DFT results

Q: What does DFT (r2SCAN) give for a neutral N vacancy in Zr<sub>4</sub>CN<sub>3</sub> in Pm-3m, no. 221 (nitrogen chemical potential at its upper limit)?
A: The formation energy without structural relaxation is 4.01 eV and the total moment difference (final − initial) is 0.0 μ_B.

Task: estimate the hybrid DFT (HSE06) result for In<sub>2</sub>Ga<sub>4</sub>PAs<sub>5</sub> in Pmm2, no. 25 (-2.4% strain applied along the [001] axis).
Answer: theoretical E<sub>g</sub> 1.05 eV

Task: estimate the DFT (r2SCAN) result for YCo2Si2 in I4/mmm.
Answer: interband contribution to ε<sub>2</sub> at 3 eV 12 and interband contribution to ε<sub>2</sub> at 5 eV 7.1

Q: What does GW (G0W0@r2SCAN) give for Rb<sub>2</sub>AuI<sub>3</sub>Br<sub>2</sub> in P-1, no. 2?
A: The theoretical E<sub>g</sub> is 1.02 eV.

Q: What does derived from diffusion Monte Carlo on cohesion (with LDA's fixed nodes) and from the RPA on formation and cohesion (on r2SCAN's orbitals) give for PbFCl-type CaHBr?
A: The RPA underestimate of E<sub>coh</sub> is 0.24 eV/atom.

Q: What does r2SCAN+rVV10 with dielectric-dependent hybrid r2SCAN band edges give for tetragonal Ga<sub>2</sub>AsP(112) [zincblende (110)] on tetragonal AlInP<sub>2</sub>(112) [zincblende (110)], lattice match 2 (remark: not checked against measurements)?
A: The hole barrier from Ga<sub>2</sub>AsP into AlInP<sub>2</sub> is 0.50 eV and the electron barrier from AlInP<sub>2</sub> into Ga<sub>2</sub>AsP is -0.02 eV.

Task: estimate the DFT (r2SCAN) result for HfZr<sub>2</sub>N<sub>3</sub> (hafnium zirconium nitride) in P-3m1, no. 164.
Answer: mass density 9.37 g/cm^3, formation energy with respect to competing phases 39 meV per atom, cohesive energy of the solid 7.29 eV/atom and DOS at the Fermi level 0.32 per eV per atom

Q: What does DD-RSH-CAM give for W on Ta's site in Sr2TaN3 in C2/c?
A: The (+1/0) defect level above the top of the valence band is 3.15 eV, the (+1/0) defect level below the bottom of the conduction band is 0.85 eV, the (0/-1) defect level above the top of the valence band is 3.50 eV and the (0/-1) defect level below the bottom of the conduction band is 0.50 eV.

Task: estimate the DFT (r2SCAN) result for the Zr-Ta-Mn compound ZrTaMn<sub>2</sub> in P4/mmm, no. 123.
Answer: interband contribution to ε<sub>2</sub> at 3 eV 25 and interband contribution to ε<sub>2</sub> at 5 eV 12

Task: estimate the hybrid DFT (HSE06) result for HgHfSe<sub>2</sub> (mercury hafnium selenide) in R-3m, no. 166.
Answer: theoretical E<sub>g</sub>^dir 0.79 eV, theoretical band gap with SOC 0.79 eV and theoretical lowest direct bandgap including spin-orbit interaction 0.79 eV

Q: What does DFT (r2SCAN) give for B2 GdAu?
A: The Gd 5d partial density of states at the Fermi level per eV per Gd atom is 0.65, the Gd 4f partial density of states at the Fermi level per eV per Gd atom is 0.048 and the Au 5d partial density of states at the Fermi level per eV per Au atom is 0.076.

Q: What does r2SCAN+U give for FeV(P2O7)2 in P1?
A: The Néel point is 1.1 K, the mean-field transition temperature T<sub>MF</sub> is 4.5 K, the Curie–Weiss θ is -4.5 K, the energy width of the spin-wave spectrum is 0.46 meV and the maximum magnon velocity is 0.33 km/s.